First-principles data

DFT (PBEsol) run on trigonal ScCsS2O8 (space group P-3m1, #164), on the lattice of RbScS2O8 finished: wavenumber of the lowest-lying optical phonon at the Brillouin zone centre (negative if imaginary) = -85.43 cm^-1, average ε_∞ = 2.748, n_∞ (orientational average) = 1.658; vs measured: unstrained ScCsS2O8 (trigonal, anhydrous alum type, P321): refractive index 1.563 (single crystal, at 589 nm, along c)
r2SCAN meta-GGA run on hexagonal IrCsSe2 (space group P63/mmc, #194) finished: wavenumber of the lowest-lying optical phonon at the Brillouin zone centre (negative if imaginary) = 31.81 cm^-1, average ε_∞ = 9.134, n_∞ (orientational average) = 3.022